- La3PoI7 (#156): r2SCAN+rVV10 volume 46.3 Å3/atom
- Al2TeS4 (#87): r²SCAN principal EFG component Vzz at the S site -5.53 ×10²¹ V/m², (Vxx − Vyy)/Vzz at the S site 0.87, absolute value of the nuclear quadrupole coupling constant of sulfur 9.28 MHz, highest S NQR frequency 5.19 MHz
- Ag2GeTe3(11-1) (#9), top layer a half layer of Ag, then Ag and Te and, on the other side, top layer a half layer of Ag, then Te: r2SCAN+rVV10 averaged surface energy E_surf 0.43 J/m^2, mean tensile surface stress averaged over in-plane directions 0.5 N/m
- CdZn4Te5 (P3m1), electrons: r2SCAN+SOC absolute Seebeck coefficient S(T = 900 K) at doping level N = 1e+18 cm⁻³ -410 uV/K, absolute Seebeck coefficient S(T = 900 K) at doping level N = 1e+19 cm⁻³ -232 uV/K, absolute Seebeck coefficient S(T = 900 K) at doping level N = 1e+20 cm⁻³ -130 uV/K
- AcUPu2O8 (#47): r²SCAN magnetic moment at the U site 0.76 μ_B, magnetic moment at the Pu site 3.73 μ_B
- a-TiO2, N in an interstitial position: HSE06 (remark: this method failed its lab check; a learned potential made the glass) σ[ε(0/-3)] over sites, level referenced to the VBM 0.25 eV
- CdPt5Sb (P4/mmm): optB86b-vdW volume 17.6 Å3/atom
- YCuPb (#186): HSE06+SOC Seebeck coefficient along a at zero doping and T = 300 K -15 uV/K, Seebeck coefficient along a at zero doping and T = 600 K -27 uV/K, Seebeck coefficient along a at zero doping and T = 900 K -34 uV/K, thermopower S (undoped, c direction, 300 K) -15 uV/K, thermopower S (undoped, c direction, 600 K) -27 uV/K, thermopower S (undoped, c direction, 900 K) -32 uV/K
- Cu2CrS4 (#111), 2D sheet, 1 layer: HSE06 (remark: doubtful: the run may have ended in a false, metastable or unconverged electronic or spin state) computed energy band gap 1.26 eV
- P63/mmc Mg(0001) on Pm-3m YMg(100), fit 4: r2SCAN+rVV10 work of separation (WoS) 1.61 J/m^2, shortest nearest-neighbour distance across the interface 3.13 Å, contact potential Vc 0.840 eV
- MgMnScS4 (#15): r²SCAN total magnetic moment per atom 0.00 μ_B/atom
- ScAg8Al4 (#139): r²SCAN colour parameter L* 79, a* coordinate in CIELAB color space 2, color parameter b* 2, chroma C* 3
- NbPt2Al3 (P4/mmm): rMS-RPBEl computed energy band gap 0.00 eV
- CoSn (#194): PBEsol wavenumber of the lowest-lying optical phonon at the Brillouin zone centre (negative if imaginary) 149.8 cm-1
- CaP6N12H4 (#64): r2SCAN+SOC r2SCAN+SOC band gap 4.78 eV
- Fe4CoRh (#12): r2SCAN+SOC spin-only saturation magnetization μ₀M_s 2.30 T